Calculated properties

crystal  space group  functional  result
cesium indium uranium sulfide (Cs<sub>3</sub>InU<sub>3</sub>S<sub>8</sub>)  R-3m  r2SCAN+rVV10  abs(m<sub>spin</sub>) on U (SOC) 2.12 Bohr magnetons; total spin magnetization with SOC 7.18 μB per formula unit
barium chromium neptunium oxide (Ba<sub>2</sub>CrNpO<sub>6</sub>)  Fm-3m  r2SCAN+U  abs(m<sub>spin</sub>) on Cr (SOC) 2.45 Bohr magnetons; abs(m<sub>spin</sub>) on Np (SOC) 1.65 Bohr magnetons; total spin magnetization with SOC 1.12 μB per formula unit
sodium uranium hafnium nitride (Na<sub>3</sub>U<sub>2</sub>HfN<sub>6</sub>)  C2/m  r²SCAN  abs(m<sub>spin</sub>) on U (SOC) 0.38 Bohr magnetons
lead iron platinum oxide (PbFePtO<sub>6</sub>)  P-3  r²SCAN  abs(m<sub>spin</sub>) on Fe (SOC) 2.18 Bohr magnetons
CaAgPuCl6  P-31c  r2SCAN+rVV10  abs(m<sub>spin</sub>) on Pu (SOC) 4.54 Bohr magnetons; total spin magnetization with SOC 4.86 μB per formula unit
potassium europium zinc telluride (KEuZnTe<sub>3</sub>)  Cmcm  r2SCAN+rVV10  abs(m<sub>spin</sub>) on Eu (SOC) 6.56 Bohr magnetons
W2MoMn5B2  P4/mbm  r²SCAN  abs(m<sub>spin</sub>) on Mo (SOC) 0.66 Bohr magnetons
Ca-Ti-Bi compound CaTiBi<sub>3</sub>  Pbcm  r2SCAN+rVV10  abs(m<sub>spin</sub>) on Ti (SOC) 0.42 Bohr magnetons
Zr-Ta-Ga compound Zr<sub>4</sub>TaGa<sub>3</sub>  I4/mcm  r²SCAN  abs(m<sub>spin</sub>) on Zr (SOC) 0.32 Bohr magnetons
Mn<sub>3</sub>Cr<sub>2</sub>Sb(PO<sub>4</sub>)<sub>6</sub>  P1  r2SCAN+U  abs(m<sub>spin</sub>) on Cr (SOC) 2.51 Bohr magnetons
Sr3MgIr2O9  P-3m1  r²SCAN  abs(m<sub>spin</sub>) on Ir (SOC) 0.71 Bohr magnetons
RbTl2UBr8  P2/m  r2SCAN+rVV10  abs(m<sub>spin</sub>) on U (SOC) 1.11 Bohr magnetons
thallium zinc rhodium fluoride (Tl<sub>2</sub>Zn<sub>3</sub>RhF<sub>12</sub>)  C2/m  r²SCAN  abs(m<sub>spin</sub>) on Rh (SOC) 0.56 Bohr magnetons; total spin magnetization with SOC 0.97 μB per formula unit
Mg-Fe-Sn compound Mg<sub>14</sub>FeSn  Amm2  r²SCAN  abs(m<sub>spin</sub>) on Fe (SOC) 3.08 Bohr magnetons
cesium thallium niobium bromide (CsTlNbBr<sub>6</sub>)  C2/c  r2SCAN+rVV10  abs(m<sub>spin</sub>) on Nb (SOC) 0.69 Bohr magnetons; total spin magnetization with SOC 1.00 μB per formula unit
Zr-Mn-Bi compound Zr<sub>10</sub>MnBi<sub>5</sub>  I422  r²SCAN  abs(m<sub>spin</sub>) on Mn (SOC) 3.77 Bohr magnetons